Calculated properties

* gamma-AlCsF4: r²SCAN average Bader volume per Cs atom 37.2 Å3, average Bader volume per Al atom 3.0 Å3, average Bader volume per F atom 15.0 Å3
* BaIr2PdGa4 (space group R-3m): r²SCAN average Bader volume per Ba atom 28.5 Å3, average Bader volume per Ir atom 23.7 Å3, average Bader volume per Pd atom 15.2 Å3, average Bader volume per Ga atom 15.2 Å3
* Nb3InC (space group Cmcm): r²SCAN average Bader volume per Nb atom 15.8 Å3, average Bader volume per In atom 22.9 Å3, average Bader volume per C atom 11.4 Å3
* PaIBr (space group No. 12): r2SCAN+rVV10 average Bader volume per Pa atom 25.1 Å3, average Bader volume per I atom 38.0 Å3, average Bader volume per Br atom 30.4 Å3